DFT results

We ran DFT (LDA) on InScN2 [P3m1, no. 156] and found that its conventional cell volume is 56.97 Å³ and its number of formula units Z is 1.
When SnSi5C6 [P31m] is calculated with DFT-PBEsol, the conventional cell volume is 133.5 Å³, the number of atoms in the cell is 12 and the volume per atom is 11.12 Å³.
When NbNi6Al [P-6m2, no. 187] is calculated with SevenNet-l3i5 (machine-learned potential), the conventional cell volume (Z = 1) is 94.69 Å³ and the volume per atom is 11.84 Å³.
We ran EAM (force field) on CuCo6Ni5 [P3m1, no. 156] and found that its conventional cell volume is 133.6 Å³, its number of formula units Z is 1 and its volume per atom is 11.13 Å³.